Crystal & Symmetry & Method & Remark & Result \\
\hline
orthorhombic vanadium chromium boride V$_{3}$Cr$_{2}$B$_{6}$ & Cmmm, orthorhombic & r2SCAN & - & magnetic moment per formula unit 0.00 μB \\
rhombohedral cobalt chromium manganese oxide Co$_{2}$Cr$_{3}$MnO$_{8}$ & R$\bar{3}$m, rhombohedral & r2SCAN & another spin order may be lower & magnetic moment per formula unit 7.0 μB \\
A15 V3Si & Pm-3n & vdW-DF-cx & - & net moment 0.00 μB/formula unit \\
rhombohedral lithium ruthenium oxide LiRuO$_{3}$ & R$\bar{3}$, rhombohedral & r2SCAN & - & magnetic moment 0.00 μB per formula unit \\
LiYS2 & C2/m & HSE06 & - & magnetic moment 0.00 μB per formula unit \\
FePd & C2/m & r2SCAN & - & magnetic moment 3.41 μB/formula unit \\
tetragonal Ti-Li-Au compound TiLiAu & I4mm, tetragonal & PBEsol+SOC & not the ground state & net moment 0.67 μB/formula unit \\
Sr2ZnSb2 & Pm & r2SCAN+rVV10 & - & magnetic moment 0.00 μB per formula unit \\